Q: What does r2SCAN+rVV10, against HSE06's band edges give for H at an interstitial site in MgBeTe2 [I-42d, no. 122]?
A: The donor energy level below the bottom of the conduction band is 1.88 eV, the acceptor transition level relative to the valence band maximum is 0.98 eV, the distance of the deepest charge transition level from the closer band edge is 0.98 eV and the H⁺ interstitial formation energy at the valence band edge is 1.00 eV.

Task: estimate the a hydrogen-like model (on r2SCAN+rVV10's band mass) result for interstitial Na in BeGeSb2 [I-42d] (remark: a hydrogen-like estimate).
Answer: donor energy level below the bottom of the conduction band 0.02 eV and distance of the deepest charge transition level from the closer band edge 0.02 eV

Task: estimate the r2SCAN+rVV10, against HSE06's band edges result for Ti incorporated on the Sn sublattice in 4H-SnS2.
Answer: donor energy level below the bottom of the conduction band 1.59 eV, acceptor transition level relative to the valence band maximum 1.85 eV and distance of the deepest charge transition level from the closer band edge 0.56 eV

Task: estimate the a hydrogen-like model (on r2SCAN's band mass) result for Cl at an interstitial site in ordered Hg0.75Cd0.25Se [Pmn2_1, no. 31] (remark: a hydrogen-like estimate).
Answer: donor energy level below the bottom of the conduction band 0.00 eV

Q: What does r2SCAN, against HSE06's band edges give for Ir incorporated on the Ge sublattice in In4GeS4 [Pa-3, no. 205]?
A: The donor energy level below the bottom of the conduction band is 0.92 eV and the distance of the deepest charge transition level from the closer band edge is 0.92 eV.

Task: estimate the a hydrogen-like model (on r2SCAN's band mass) result for Au at an interstitial site in ZnBeO2 [Pca2_1, no. 29] (remark: a hydrogen-like estimate).
Answer: donor energy level below the bottom of the conduction band 0.08 eV

Task: estimate the r2SCAN, against HSE06's band edges result for Co incorporated on the Ge sublattice in Bi2Ge3O9 [P6_3/m, no. 176].
Answer: donor energy level below the bottom of the conduction band 4.12 eV

Task: estimate the r2SCAN+rVV10, against HSE06's band edges result for Ag incorporated on the Pb sublattice in beta-PbO [Pbcm, no. 57].
Answer: donor energy level below the bottom of the conduction band 2.12 eV, acceptor transition level relative to the valence band maximum 0.99 eV, distance of the deepest charge transition level from the closer band edge 0.99 eV, photon energy ħω_max at the maximum of the defect emission band 1.02 eV and classical capture barrier 0.28 eV